r2SCAN predicts that AuInO2 (P63/mmc, No. 194) has a cell volume (8 atoms) of 118.1 Å³.
r2SCAN gives Zr3GaN (Cmcm) a unit cell volume (20 atoms) of 343.3 Å³.
rVV10 gives BeHF (I212121, No. 24) a conventional cell volume of 123.9 Å³ and a number of atoms in the cell of 12.
LDA predicts that rock-salt zirconium carbide has a conventional cell volume of 100.4 Å³ and a number of atoms in the cell of 8.
r2SCAN gives HgIn2Te2 (P21/m) a unit-cell volume of 309.7 Å³ and a number of formula units Z of 2.
MACE-MPA-0 (machine-learned potential) gives RhAl2 (P4/mmm) a unit cell volume (Z = 1) of 50.55 Å³.
PBE+D3(BJ) predicts that MgCdCl4 (C2/m, No. 12) has a volume of the unit cell of 281.5 Å³, a number of formula units Z of 2 and a volume per atom of 23.46 Å³.
r2SCAN predicts that BaPbTi2O6 (Amm2, No. 38) has a unit-cell volume (20 atoms) of 255.5 Å³.
WC gives ScGa2YN4 (Pmm2) a cell volume (Z = 1) of 110.4 Å³.
PBE gives YAgMg (P63/mmc, No. 194) a volume of the conventional unit cell (Z = 2) of 139.9 Å³.
r2SCAN predicts that BaPdPu2S4 (Cmcm, No. 63) has a unit cell volume of 774.7 Å³, a number of atoms in the cell of 32 and a volume per atom of 24.21 Å³.
r2SCAN gives ordered Ba2GeSe2Te1.5S0.5 (Pm, No. 6) a volume of the conventional unit cell of 471.0 Å³, a number of atoms in the cell of 14 and a volume per atom of 33.64 Å³.
MS0 predicts that ZrZnIn (P63/mmc, No. 194) has a volume of the conventional unit cell of 115.5 Å³ and a number of formula units Z of 2.
HSE06 predicts that Ga4NPSbAs (I-4, No. 82) has a volume of the unit cell of 316.9 Å³, a number of formula units Z of 2 and a volume per atom of 19.81 Å³.
WC gives ordered CdSe0.25S0.5Te0.25 (Pm, No. 6) a conventional cell volume (8 atoms) of 223.1 Å³ and a volume per atom of 27.89 Å³.
GFN1-xTB (tight binding) gives SiC (silicon carbide) (R-3m, No. 166) a unit cell volume (hexagonal axes, Z = 6) of 139.9 Å³.
MACE-MPA-0 (machine-learned potential) predicts that scheelite-type zirconium silicate has a conventional cell volume of 246.2 Å³, a number of atoms in the cell of 24 and a volume per atom of 10.26 Å³.
r2SCAN+rVV10 predicts that RaPtI6 (R-3) has a unit-cell volume (hexagonal axes, 24 atoms) of 899.5 Å³.
r2SCAN+U+rVV10 predicts that Cs2MnCl4 (cesium tetrachloromanganate(II)) (I4/mmm, No. 139) has a cell volume V (14 atoms) of 437.8 Å³.
r2SCAN+rVV10 gives Rb3Re3AuAs3 (P63/m, No. 176) a unit cell volume (Z = 2) of 562.4 Å³.
AM05 predicts that PbAl2S4 (P4/nbm) has a unit cell volume (14 atoms) of 322.5 Å³.
r2SCAN predicts that Zr3C2N (I4/mmm) has a cell volume V (12 atoms) of 152.9 Å³.
HSE06 predicts that Cs2Au4AsP (Amm2, No. 38) has a unit cell volume of 535.7 Å³ and a number of formula units Z of 2.
PET-MAD-S 1.6 (machine-learned potential) gives BaGe2Te3 (P-3m1, No. 164) a conventional cell volume of 384.8 Å³ and a number of formula units Z of 2.
r2SCAN gives MgMnPt (Pnma) a unit cell volume (Z = 4) of 192.8 Å³.
PBE+U gives Gd5B8Si2 (P4/mbm) a cell volume (30 atoms) of 438.9 Å³ and a volume per atom of 14.63 Å³.
PBEsol predicts that ordered Hf0.5Zr0.5TiN (Cmmm, No. 65) has a unit cell volume of 328.8 Å³ and a number of atoms in the cell of 24.
PET-OMat-S (machine-learned potential) gives InP (indium phosphide) a cell volume V (Z = 4) of 211.6 Å³.
PBEsol gives ScPt2Cu (I4/mmm, No. 139) a cell volume of 119.5 Å³, a number of formula units Z of 2 and a volume per atom of 14.93 Å³.
r2SCAN gives Zn2SnO4 (zinc orthostannate) (I-42m, No. 121) a unit cell volume (Z = 2) of 200.4 Å³.
SevenNet-0 (machine-learned potential) predicts that Ca2MgS3 (Immm, No. 71) has a unit cell volume of 258.9 Å³ and a number of atoms in the cell of 12.
r2SCAN+rVV10 gives BiNF (R3m, No. 160) a volume of the conventional unit cell (hexagonal axes, 18 atoms) of 264.1 Å³.